Computed values

Cs2ZrP2 (Ibam)
functional: r²SCAN+rVV10
ΔEf: -0.88 eV per atom

CoRuS4 (P2_1/c)
functional: DFT (r2SCAN)
magnetic polarization J: 0.13 T
spin polarization at the Fermi level: 100 %

BiNb6S8 (P-3)
functional: DFT (r2SCAN)
mean Bader charge on bismuth atoms: 0.64 e
mean Bader charge on niobium atoms: 1.37 e
mean Bader charge on sulfur atoms: -1.11 e

In2SiTe(101) slab (I-42d)
functional: r²SCAN+rVV10
remark: may be polar
surface energy per unit area: 0.74 J/m^2

Mn2Fe2AsS (Cmcm)
functional: DFT (r2SCAN)
remark: the magnetic order is undecided
net magnetic moment μ: 1.06 μ_B/atom

ZrAg2 (P6/mmm)
functional: G0W0 from r²SCAN
G0W0 electron lifetime at 2 eV: 5.9 fs
electron λ_inel (2 eV, G₀W₀): 2.3 nm
electron λ_inel (5 eV, G₀W₀): 0.7 nm
hot-hole lifetime at 2 eV (G0W0): 4.4 fs
hole IMFP at 2 eV (G0W0): 3.2 nm

BaCaMg2Sn2 (P-3m1)
functional: DFT (r2SCAN)
atomic volume: 30.3 Å³/atom

TlWF6 (P-1)
functional: r²SCAN+U
mean Tl Bader volume: 28.8 Å3
mean W Bader volume: 9.4 Å3
mean F Bader volume: 15.1 Å3

HfZr2CrC4 (C2/m)
functional: DFT (r2SCAN)
ΔEf: -0.70 eV per atom

Rb2CaSe2 (Ibam)
functional: hybrid DFT (HSE06)
calculated minimum direct band gap: 3.48 eV
calculated band gap including spin-orbit coupling: 3.08 eV

BaCaCo2Fe2O7 (P1)
functional: hybrid DFT (HSE06)
calculated band-gap energy: 2.38 eV

LaNiCuGa (R3m)
functional: DFT (r2SCAN)
bulk elastic modulus: 86 GPa

IrNi8 (I4/mmm)
functional: DFT (PBEsol)
remark: without LO-TO splitting
highest optical phonon frequency at Γ: 287 cm⁻¹

Rb3K2NpS6 (C2/m)
functional: r²SCAN+rVV10
density of states effective mass for electrons: 33 m0
NC (300 K): 4.8e+21 cm⁻³
ΔE to next CB: 0.39 eV
hole effective mass mh*: 5.7 m0
hole DOS effective mass: 8.7 m0
NV (300 K): 6.4e+20 cm⁻³

tellurite (TeO2), p-type carriers
functional: HSE06 + SOC
Seebeck coefficient (1e+18 cm⁻³ doping, 600 K): 678 μV/K
Seebeck coefficient (1e+19 cm⁻³ doping, 600 K): 480 μV/K
Seebeck coefficient (1e+20 cm⁻³ doping, 600 K): 292 μV/K
Seebeck coefficient (1e+21 cm⁻³ doping, 600 K): 141 μV/K

Rb3BaBi(P2O7)2 (P2_1)
functional: r²SCAN shifted to the HSE06 gap
photon energy hν at the 1 per micron onset of direct absorption: 6.43 eV
calculated absorption onset energy minus bandgap: 0.06 eV
photon energy hν at the 10 per micron onset of direct absorption: 6.47 eV
direct absorption coefficient at 589 nm: 0.00 per μm
limiting efficiency of a 0.5-micrometre-thick solar cell based on the direct absorption spectrum: 0.0 %